Computed values

tetragonal Ba₂Sr₂Bi₂S in I4/mmm / r²SCAN / volume of the conventional unit cell (Z = 2): 565.8 Å³
NaAuF4 in Pcca / r²SCAN / unit cell volume (24 atoms): 343.2 Å³